Computed values

Crystal, Symmetry, expt., Functional, Shear modulus [GPa], Young's modulus [GPa], Poisson ratio, Density [g/cm³], Hydrostatic bulk modulus [GPa], Universal anisotropy index
Ti2Ir2Cu2GaAl, P-4m2, -, DFT (r2SCAN), 53.2, 146, 0.38, 10.5, 195, 3.6
Ca5(AsO4)3F, P-1, "Ca5(AsO4)3F (svabite, P63/m): density 3.708 g/cm³ (calculated from X-ray cell)", DFT (r2SCAN), 38.0, 98.6, 0.30, 3.77, 79.6, 0.32